When tetragonal V3Cr2Ru (P4/mmm, tetragonal) is calculated with DFT (r2SCAN), the unit cell volume (Z = 1) is 77.04 Å³ and the volume per atom is 12.84 Å³.

When monoclinic Y5Ga3Ge (Cm, monoclinic) is calculated with MACE-MPA-0 (machine-learned potential), the unit cell volume (Z = 2) is 443.8 Å³.

When tetragonal Cd3SnS4 (I-42m, tetragonal) is calculated with DFT (PBEsol), the unit cell volume (Z = 2) is 425.7 Å³.

When hexagonal LiZnSb (P63mc) is calculated with DFT (r2SCAN), the unit-cell volume is 121.2 Å³ and the number of formula units Z is 2.

We ran DFT (r2SCAN) on MgHfNb2N4 (P-3m1) and found that its cell volume V (Z = 1) is 86.08 Å³ and its volume per atom is 10.76 Å³.

When rock-salt RbH (Fm-3m) is calculated with DFT (PBE), the unit cell volume (8 atoms) is 223.8 Å³.

When triclinic SrCdSn2Cl8 (P-1, triclinic) is calculated with r2SCAN+rVV10, the cell volume V (Z = 1) is 343.8 Å³ and the volume per atom is 28.65 Å³.

We ran DFT (PBEsol) on tetragonal MgCd3Te4 (I-42m, tetragonal) and found that its conventional cell volume is 543.2 Å³, its number of formula units Z is 2 and its volume per atom is 33.95 Å³.